When copper dissolved at low concentration in Nb3B4 in Immm is calculated with r2SCAN (remark: it replaces B; with a chemical potential of -0.75 eV for the replaced atom), the solution energy relative to the elemental solute is 1.33 eV.
When palladium dissolved at low concentration in NbP in I41md is calculated with r2SCAN (remark: it replaces Nb; with a chemical potential of -2.11 eV for the replaced atom), the solution energy relative to the elemental solute is 0.96 eV.
We ran r2SCAN on silicon dissolved at low concentration in AgAu2 in Immm (remark: it replaces Au; with a chemical potential of -0.04 eV for the replaced atom) and found that its solution energy relative to the elemental solute is 0.95 eV.
When a dilute Cu solute in La3HfBi5 in P63/mcm is calculated with r2SCAN+rVV10 (remark: it replaces Hf; with a chemical potential of -0.98 eV for the replaced atom), the solution energy relative to the elemental solute is 1.29 eV.
When dilute carbon on the silicon site in B20 MnSi is calculated with r2SCAN (remark: with a chemical potential of -0.14 eV for the replaced atom), the solution energy relative to the elemental solute is 2.99 eV.
We ran r2SCAN on dilute carbon on the silicon site in Hf3Si2 in P4/mbm (remark: with a chemical potential of -1.33 eV for the replaced atom) and found that its solution energy relative to the elemental solute is 1.08 eV.
When dilute nitrogen on the carbon site in Mo2C in P-31m is calculated with r2SCAN (remark: with a chemical potential of -0.34 eV for the replaced atom), the solution energy relative to the elemental solute is -1.02 eV.
When a dilute Te solute in Ti4GeSi3 in P21/m is calculated with r2SCAN (remark: it replaces Si; with a chemical potential of -0.27 eV for the replaced atom), the solution energy relative to the elemental solute is 1.86 eV.
When copper dissolved at low concentration in bcc Cr is calculated with r2SCAN (remark: it replaces Cr), the solution energy relative to the elemental solute is 0.97 eV, the solution enthalpy at the solid solubility limit is 0.97 eV, the solute misfit volume is 2.9 Å³ per solute atom and the solute magnetic moment is 0.3 Bohr magnetons.